Simulation summary

| Compound | Symmetry | Theory | B_0 [GPa] |
|---|---|---|---|
| zinc chromium telluride (ZnCr₂Te₄) | Fd3̄m, No. 227 | r2SCAN meta-GGA | 57 |
| V₅WMo₄ intermetallic | P4/mmm, No. 123 | r2SCAN meta-GGA | 242 |
| Ga₂PAs | P2₁/m, No. 11 | r2SCAN meta-GGA | 73 |
| Sr₆SnGeNF | F4̄3m, No. 216 | SG4 | 40 |
| NbRhPtZn | I-4m2 | DFT (PBEsol) | 235 |
| hexagonal Pd2Ge | P-62m | r2SCAN meta-GGA | 168 |
| scandium lead oxide (Sc₃PbO) | Pm3̄m, No. 221 | SevenNet-l3i5 (machine-learned potential) | 96 |
| Y₂NiPtGa₄ intermetallic | Amm2, No. 38 | r2SCAN meta-GGA | 108 |
| V2O3(SO4)2 | P21/c | r2SCAN meta-GGA | 45 |
| Zr2PtSi2 | Immm | r2SCAN meta-GGA | 175 |
| AuCu₄ intermetallic | Immm, No. 71 | DFT (PBEsol) | 169 |
| barium titanium nitride (BaTiN₂) | I4̄2d, No. 122 | PET-MAD-S 1.6 (machine-learned potential) | 101 |
| Zr₂Pd₃ intermetallic | Cmcm, No. 63 | r2SCAN meta-GGA | 152 |
| titanium indium germanide (Ti₄InGe₇) | I4̄m2, No. 119 | r2SCAN meta-GGA | 114 |
| FeIn₂Se₄ (iron indium selenide) | I4̄2m, No. 121 | r²SCAN+rVV10 | 36 |
| Ta3Te4S2 | C2/m | r²SCAN+rVV10 | 34 |
| GdScGeH | I4/mmm | r2SCAN meta-GGA | 78 |
| VRh2Ir | P4/mmm | r2SCAN meta-GGA | 303 |
| K2BaTa2O7 | I4/mmm | r2SCAN meta-GGA | 110 |
| Cs₄MnAs₂S₈ | P1̄, No. 2 | r²SCAN+rVV10 | 18 |
| ScAsS₃ | R3c, No. 161 | PET-OMat-S (machine-learned potential) | 22 |
| Ti₃Fe₂Cu intermetallic | P4/mmm, No. 123 | r2SCAN meta-GGA | 126 |
| sodium samarium telluride (NaSmTe₂) | R3̄m, No. 166 | r²SCAN+rVV10 | 33 |
| strontium lanthanum silver sulfide (SrLaAgS₃) | Pnma, No. 62 | r²SCAN+rVV10 | 52 |
| Ru₂Co₃PtAl₆ intermetallic | P4/mmm, No. 123 | DFT (PBEsol) | 200 |
| KLi₂Bi intermetallic | Pmmn, No. 59 | PBEsol+SOC | 15 |
| Sc3Ni2Cu2 | C2/m | r2SCAN meta-GGA | 104 |
| magnesium manganese niobium oxide (Mg₂MnNb₂O₈) | C2/c, No. 15 | r²SCAN+U | 143 |
| cesium magnesium tin selenide (Cs₂MgSnSe₄) | I4̄2m, No. 121 | r²SCAN+rVV10 | 24 |
| Ni₃Fe₂TeO₉ | P3c1, No. 158 | r²SCAN+U | 187 |
| Sc₂NS | R3̄m, No. 166 | SevenNet-l3i5 (machine-learned potential) | 122 |
| potassium iron silicide (K₆FeSi₈) | P1̄, No. 2 | r2SCAN meta-GGA | 17 |